Calculations on CsNdTe2 (R-3m, #166) with r²SCAN+rVV10 yield a Wulff-averaged surface energy of 0.37 J m⁻², a flatness of the equilibrium crystal habit of 1, an elongation of the Wulff shape of 1, a degree of sphericity of the equilibrium crystal habit of 0.85 and a formation energy E_f of 5 nm NPs of -1.552 eV atom⁻¹.

With DFT (r2SCAN), we obtain for KLiTe (P4/nmm, #129) a Wulff-averaged surface energy of 0.26 J m⁻², a surface area fraction of the dominant form on the equilibrium crystal shape of 41 %, a flatness of the equilibrium crystal habit of 1.977, an elongation of the Wulff shape of 1, a degree of sphericity of the equilibrium crystal habit of 0.86 and a formation energy E_f of 5 nm NPs of -1.200 eV atom⁻¹.

With r²SCAN+rVV10, we obtain for Cs2MnSe2 (Ibam, #72) a Wulff-averaged surface energy of 0.30 J m⁻², a surface area fraction of the dominant form on the equilibrium crystal shape of 35 %, a flatness of the equilibrium crystal habit of 1.17, an elongation of the Wulff shape of 1.76, a degree of sphericity of the equilibrium crystal habit of 0.87 and a formation energy E_f of 5 nm NPs of -1.225 eV atom⁻¹.